Computed values

Q: What does r²SCAN give for triclinic Bi$_6$FeNb$_3$O$_{18}$ in P1, triclinic?
A: The unit cell volume (Z = 1) is 383.3 Å³ and the volume per atom is 13.69 Å³.

Task: estimate the r²SCAN result for tetragonal Au$_3$AsS$_4$ in I$\bar{4}$2m, tetragonal.
Answer: unit cell volume 353.4 Å³, number of atoms in the cell 16 and volume per atom 22.09 Å³

Q: What does r²SCAN+rVV10 give for rhombohedral Ca$_3$Cd$_2$O$_5$ in R$\bar{3}$m, rhombohedral?
A: The unit cell volume (hexagonal axes, 30 atoms) is 398.1 Å³ and the volume per atom is 13.27 Å³.

Q: What does GFN1-xTB (tight binding) give for trigonal TiMoSSe$_3$ in P3m1, trigonal (remark: doubtful: it relaxed to a cell whose proportions differ from the given one's by over 8%)?
A: The volume of the unit cell is 230.5 Å³ and the number of formula units Z is 2.

Q: What does r²SCAN give for orthorhombic Li$_4$Sn in Imma, orthorhombic?
A: The cell volume (Z = 4) is 371.8 Å³.

Q: What does HSE06 give for rhombohedral Sn$_2$O$_3$ in R$\bar{3}$, rhombohedral?
A: The unit-cell volume (hexagonal axes) is 565.2 Å³ and the number of atoms in the cell is 30.

Q: What does TPSS give for rhombohedral GaAlO$_3$ in R3m, rhombohedral?
A: The volume of the conventional unit cell (hexagonal axes, 15 atoms) is 164.1 Å³.

Task: estimate the PBEsol result for tetragonal Co$_2$Pt$_3$Cu in P4/mmm, tetragonal.
Answer: unit cell volume 78.39 Å³ and number of atoms in the cell 6

Task: estimate the PBEsol result for cubic Zr$_3$TiN$_4$ in Pm$\bar{3}$m, cubic.
Answer: unit cell volume 90.33 Å³ and number of formula units Z 1

Task: estimate the N12 result for tetragonal V$_3$O$_4$ in I4/mmm, tetragonal (remark: doubtful).
Answer: volume of the conventional unit cell 128.0 Å³ and number of atoms in the cell 14

Q: What does r²SCAN give for tetragonal Ag$_2$HgBr$_4$ in P$\bar{4}$2m, tetragonal?
A: The unit cell volume is 225.3 Å³ and the number of formula units Z is 1.

Q: What does PBE+U give for Hg2MnAlO5 in Ima2?
A: The volume of the unit cell is 458.3 Å³, the number of formula units Z is 4 and the volume per atom is 12.73 Å³.

Q: What does r²SCAN give for vacancy-ordered double perovskite Rb$_2$ZrCl$_6$ in Fm$\bar{3}$m, cubic?
A: The unit cell volume (36 atoms) is 1066 Å³.

Q: What does PBEsol give for trigonal MgYAu$_2$Zn$_2$ in P$\bar{3}$m1, trigonal?
A: The volume of the conventional unit cell is 110.8 Å³, the number of formula units Z is 1 and the volume per atom is 18.46 Å³.

Task: estimate the SevenNet-0 (machine-learned potential) result for rhombohedral NaLiNb$_2$S$_6$ in R32, rhombohedral.
Answer: volume of the unit cell (hexagonal axes) 631.5 Å³, number of formula units Z 3 and volume per atom 21.05 Å³

Q: What does HSE06 give for Pd2Sc23Ga7O48 in P1?
A: The unit-cell volume (80 atoms) is 913.6 Å³.

Q: What does HSE06 give for trigonal InGa$_5$N$_6$ in P31m, trigonal?
A: The volume of the unit cell (Z = 1) is 143.8 Å³.

Task: estimate the r²SCAN result for orthorhombic BaSrSb$_2$O$_4$Cl$_2$ in Amm2, orthorhombic.
Answer: cell volume V 400.3 Å³ and number of atoms in the cell 20

Q: What does r²SCAN+rVV10 give for cubic RuFeCoGa in F$\bar{4}$3m, cubic?
A: The conventional cell volume is 197.8 Å³, the number of atoms in the cell is 16 and the volume per atom is 12.36 Å³.

Task: estimate the r²SCAN result for orthorhombic Ni$_5$Si in Cmmm, orthorhombic (remark: doubtful).
Answer: cell volume V (Z = 2) 125.4 Å³

Task: estimate the PBEsol result for cubic YB$_6$ in Pm$\bar{3}$m, cubic.
Answer: unit cell volume (7 atoms) 67.73 Å³

Q: What does PBEsol give for tetragonal ThNi$_2$Si$_2$ in I4/mmm, tetragonal?
A: The volume of the conventional unit cell (10 atoms) is 154.8 Å³.

Q: What does r²SCAN+rVV10 give for monoclinic Ag$_2$CdSnTe$_3$S in Cm, monoclinic?
A: The unit cell volume is 491.0 Å³ and the number of formula units Z is 2.

Q: What does CHGNet 0.3.0 (machine-learned potential) give for TiVMo2O6 in R3 (remark: doubtful: it relaxed to a cell whose proportions differ from the given one's by over 8%)?
A: The unit-cell volume (hexagonal axes) is 355.5 Å³ and the number of atoms in the cell is 30.